Simulation summary

[DFT (r2SCAN)] TiVMoPt (space group F4̄3m, no. 216): K_0 = 206 GPa
[DFT (r2SCAN)] PaV₃O₆ (space group R3, no. 146): K_0 = 167 GPa
[DFT (r2SCAN)] Sc₄CoPd₂Zn (space group R3̄m, no. 166): K_0 = 110 GPa
[DFT (PBEsol)] La6Zn3Cd (space group Amm2): K_0 = 32 GPa